FeMoO4F in P4/nmm by r²SCAN+U (remark: has imaginary modes) → most negative phonon frequency -66 cm^-1, highest lattice vibrational frequency 986 cm^-1
hexagonal K3Bi in P63/mmc by r²SCAN+rVV10 (remark: has imaginary modes) → most negative phonon frequency -16 cm^-1, highest lattice vibrational frequency 141 cm^-1, ωLO,max at Γ 133 cm^-1
La3TeO7 in Cmcm by r2SCAN meta-GGA (remark: has imaginary modes) → most negative phonon frequency -611 cm^-1
CaBiGaO5 in C2/c by r2SCAN meta-GGA (remark: has imaginary modes) → most negative phonon frequency -65 cm^-1, highest lattice vibrational frequency 741 cm^-1
BaAg2GeS4 in I-42m by r2SCAN meta-GGA (remark: has imaginary modes) → most negative phonon frequency -12 cm^-1, highest lattice vibrational frequency 409 cm^-1, ωLO,max at Γ 409 cm^-1
Cs3HSe2O8 in C2/m by r2SCAN meta-GGA (remark: has imaginary modes) → most negative phonon frequency -616 cm^-1, highest lattice vibrational frequency 1556 cm^-1, ωLO,max at Γ 1556 cm^-1
GdAgSe2 in I4_1md by r²SCAN+rVV10 (remark: has imaginary modes) → most negative phonon frequency -44 cm^-1, highest lattice vibrational frequency 211 cm^-1, ωLO,max at Γ 211 cm^-1
monoclinic lithium zirconate in C2/c by r2SCAN meta-GGA (remark: has imaginary modes) → most negative phonon frequency -52 cm^-1, highest lattice vibrational frequency 809 cm^-1, ωLO,max at Γ 809 cm^-1